Simulation summary

crystal	symmetry	functional	result
La2IrZn	Amm2	DFT-r2SCAN	energy above the ground-state hull 52 meV/atom; E_coh per atom 4.68 eV/atom; D(EF) 0.73 per eV per atom; Sommerfeld parameter γ from the bare DOS at EF 6.88 mJ/(mol K²); ρ 8.62 g/cc; formation energy per atom including spin-orbit coupling -0.557 eV/atom
SrAgRu2O8	C2/m	DFT-r2SCAN	energy above the ground-state hull 103 meV/atom; E_coh per atom 4.51 eV/atom; D(EF) 0.45 per eV per atom; Sommerfeld parameter γ from the bare DOS at EF 12.8 mJ/(mol K²); ρ 4.42 g/cc